{"formula": "SrTeS₃", "sg": "#33", "xc": "r2SCAN+rVV10", "vibrational entropy at 50 K [J/(mol K)]": 28.0, "vibrational entropy at 100 K [J/(mol K)]": 71.5, "vibrational entropy at 200 K [J/(mol K)]": 137.5, "vibrational entropy at 298 K [J/(mol K)]": 182.5, "vibrational entropy at 600 K [J/(mol K)]": 266.5, "vibrational entropy at 1000 K [J/(mol K)]": 329.5}